Calculations on Au8 S1 (No. 216) with DFT (PBEsol) yield a unit cell volume of 698.9 Å³ and a number of atoms in the cell of 36. With DFT (r2SCAN), we obtain for orthorhombic perchlorate of potash a cell volume V (Z = 4) of 358.1 Å³. Calculations on Li1 Ti1 (No. 129) with DFT (PBEsol) yield a cell volume (4 atoms) of 72.33 Å³. Calculations on Tl2WBr6 (Fm-3m) with PET-OMat-S (machine-learned potential) yield a cell volume (36 atoms) of 1190 Å³. Calculations on As1 Be4 Ca2 P3 (No. 8) with DFT (PBE) yield a unit cell volume of 329.0 Å³ and a number of formula units Z of 2. Calculations on Br1 I1 In2 Se2 (No. 8) with rVV10 (remark: doubtful: it relaxed to a cell whose proportions differ from the given one's by over 8%) yield a unit cell volume of 400.4 Å³ and a number of formula units Z of 2. With DFT (r2SCAN), we obtain for C3 Mo1 N3 Ti4 V1 (No. 194) a cell volume V of 463.7 Å³ and a number of formula units Z of 4. Calculations on Cl6 O2 Se2 (No. 2) with r2SCAN+D4 yield a unit-cell volume of 256.5 Å³ and a number of formula units Z of 1. With DFT (r2SCAN), we obtain for Cd5 Hg2 S7 (No. 160) a unit cell volume (hexagonal axes, Z = 3) of 1078 Å³. Calculations on Cr1 Rh2 (No. 194) with DFT (r2SCAN) yield a cell volume of 80.94 Å³, a number of formula units Z of 2 and a volume per atom of 13.49 Å³. Calculations on Ag2 Cd3 Pd4 (No. 71) with DFT (r2SCAN) yield a conventional cell volume of 304.5 Å³ and a number of formula units Z of 2. With DFT (PBE), we obtain for Tm5Ni2Sb (I4/mcm) a volume of the conventional unit cell (32 atoms) of 745.9 Å³ and a volume per atom of 23.31 Å³. With r2SCAN+D3(BJ), we obtain for GeO2 (I-42d) a cell volume V of 187.7 Å³ and a number of formula units Z of 4. Calculations on half-Heusler NbRuSb (No. 216) with DFT (PBEsol) yield a volume of the unit cell of 229.4 Å³, a number of atoms in the cell of 12 and a volume per atom of 19.12 Å³. Calculations on Ca1 Ni1 Si1 (No. 129) with DFT (PBEsol) yield a cell volume V (Z = 2) of 107.9 Å³. Calculations on Ba2CuSn3 (Fmmm) with DFT (r2SCAN) yield a unit cell volume of 1574 Å³, a number of atoms in the cell of 48 and a volume per atom of 32.80 Å³. Calculations on KNaGeF6 (F-43m) with SCAN yield a cell volume of 522.1 Å³, a number of formula units Z of 4 and a volume per atom of 14.50 Å³. With PBE+U, we obtain for As6 Er1 Gd2 Li20 (No. 225) a unit cell volume (116 atoms) of 2159 Å³. Calculations on MoSi2-type Zr2Pd (I4/mmm) with DFT (r2SCAN) yield a unit cell volume of 120.2 Å³, a number of atoms in the cell of 6 and a volume per atom of 20.03 Å³. Calculations on Sr2PbTiO6 (P4/mmm) with DFT (PBEsol) yield a unit-cell volume (Z = 1) of 133.8 Å³. Calculations on Al1 Ga1 Zn14 (No. 123) with DFT (r2SCAN) yield a conventional cell volume of 234.7 Å³ and a number of atoms in the cell of 16. Calculations on In3 Mg3 Ni2 Pt1 (No. 189) with DFT (r2SCAN) yield a unit cell volume of 155.4 Å³ and a number of atoms in the cell of 9. Calculations on Al5 Ni1 Rh4 (No. 123) with PET-OMat-S (machine-learned potential) yield a conventional cell volume of 132.3 Å³, a number of atoms in the cell of 10 and a volume per atom of 13.23 Å³. Calculations on Ir1 La1 Ni1 (No. 187) with DFT (r2SCAN) yield a cell volume V (3 atoms) of 61.29 Å³ and a volume per atom of 20.43 Å³. Calculations on Li1 Sc1 Te4 (No. 14) with DFT (PBEsol) yield a unit cell volume (Z = 2) of 335.6 Å³. With r2SCAN+rVV10, we obtain for Sn4Sb2P (R-3m) a unit cell volume (hexagonal axes, Z = 3) of 567.0 Å³. With DFT (PBEsol), we obtain for SnGe3O8 (Immm) a unit cell volume of 243.5 Å³ and a number of atoms in the cell of 24. Calculations on B1 Co3 Sc1 (No. 221) with DFT (r2SCAN) yield a unit cell volume of 57.00 Å³, a number of atoms in the cell of 5 and a volume per atom of 11.40 Å³. With HISS, we obtain for Au1 Ir2 Zn3 (No. 65) a unit-cell volume (Z = 2) of 167.9 Å³. Calculations on Au1 Cu2 In6 Pd3 (No. 148) with MACE-MPA-0 (machine-learned potential) yield a unit-cell volume (hexagonal axes, 36 atoms) of 755.0 Å³ and a volume per atom of 20.97 Å³. With r2SCAN+U, we obtain for Li2MnSi2O6 (Fdd2) a volume of the conventional unit cell of 1014 Å³ and a number of atoms in the cell of 88. With r2SCAN-L, we obtain for Mg1 Ti2 Zr3 (No. 123) a unit cell volume (6 atoms) of 127.0 Å³.